* Ba4Sn2O in P21/m, (001) surface, ending in 2 Ba over Sn: DFT-r2SCAN Ba surface-atom displacement along the outward normal, referenced to the slab center -0.10 Å
* cubic ZrCuAgZn in F-43m: DFT-r2SCAN Zn 3d orbital occupancy per atom 10, DOS-weighted average of E − EF over occupied Zn 3d states -7.20 eV
* CoPd2 in I4/mmm: mBEEF volume 13.7 Å³ per atom
* Nb3Se5Cl7 in P21/m: r2SCAN+rVV10 mean Bader atomic volume of niobium 12.4 Å³, mean Bader atomic volume of selenium 28.4 Å³, mean Bader atomic volume of chlorine 27.5 Å³